compound	space group	system	method	remark	result
CaLiLuIn	F-43m	-	DFT (PBEsol)	without LO-TO splitting	ω_max(Γ) 274 cm^-1
Nb3AuSn	P21/m	-	DFT (r2SCAN)	-	electric field gradient V_zz at Sn -14.2 ×10²¹ V/m²; quadrupole asymmetry parameter for tin 0.96
Y3Mg3RhIrCu	P-6	-	DFT (r2SCAN)	-	C11 117 GPa; C12 59.8 GPa; C13 67.1 GPa; C33 115 GPa; C44 40.7 GPa
MgAlGaHfO6	R3	-	DFT (PBEsol)	-	calculated energy band gap 4.6 eV
AlAsSiS	P3m1	nanosheet, layer count 3	r²SCAN+D4+SOC	-	cleavage energy 0.3 J m⁻²
Er2Ni2Pb	Cmmm	-	DFT (r2SCAN)	-	Er 5d partial density of states at the Fermi level per eV per Er atom 0.50; Ni 3d partial density of states at the Fermi level per eV per Ni atom 0.45; Pb 6s partial density of states at the Fermi level per eV per Pb atom 0.039; Pb 6p partial density of states at the Fermi level per eV per Pb atom 0.50
Nb2V2C3	C2/m	Pb as a dilute alloying solute	DFT (r2SCAN)	-	solution energy of Pb relative to its pure element 5.73 eV; solution energy of Pb at the solubility limit 5.73 eV; Pb-induced volume change per dopant atom 6.1 Å^3
Mn2RhPb	I-4m2	-	DFT (r2SCAN)	-	largest atomic magnetic moment 4.00 μB; μ_0M_s 0.00 T; absolute value of the spin polarization at E_F 0.00 %; energy of the lowest non-ferromagnetic order relative to the ferromagnetic state -143 meV per magnetic atom
AgInW2O8	P2/c	p-type conduction	r²SCAN with spin–orbit coupling	The holes are so heavy that they may hop rather than move in bands, which the calculation assumes	thermopower at 300 K for a doping level of 1e+18 cm⁻³ 766 μV/K; thermopower at 300 K for a doping level of 1e+19 cm⁻³ 568 μV/K; thermopower at 300 K for a doping level of 1e+20 cm⁻³ 371 μV/K; thermopower at 300 K for a doping level of 1e+21 cm⁻³ 182 μV/K
BiRhGeO6	P-31c	-	DFT (r2SCAN)	-	calculated energy band gap 0.0 eV
LaCuO2 (01-12) covered by SrNiF6 (10-10)	-	-	r²SCAN+rVV10 with HSE06 band edges	-	VBO (SrNiF6 relative to LaCuO2) -2.71 eV; CBO (SrNiF6 relative to LaCuO2) -2.69 eV
KLiSn4Cl10	I422	-	DFT (PBEsol)	-	electron effective mass m* 0.54 m_0
V4WMn5	P4/mmm	-	DFT (r2SCAN)	-	interband part of Im ε(ω) at a photon energy of 0.5 eV 65; interband part of Im ε(ω) at a photon energy of 0.75 eV 35; interband part of Im ε(ω) at a photon energy of 1 eV 30; interband part of Im ε(ω) at a photon energy of 1.25 eV 26; interband part of Im ε(ω) at a photon energy of 1.5 eV 21; interband part of Im ε(ω) at a photon energy of 2 eV 18
ScNi2P2	P-3m1	-	DFT (r2SCAN)	-	volume per atom 14 A^3/atom
CoSeS	P213	-	DFT (r2SCAN)	-	mass density 6.06 g/cc; E_compound − E_competing phases 24 meV per atom; energy of cohesion 3.76 eV/atom; electronic DOS g(E_F) 0.29 per eV per atom
C12H12N2O2S	P-1	-	r²SCAN+rVV10	-	volume per atom 9 A^3/atom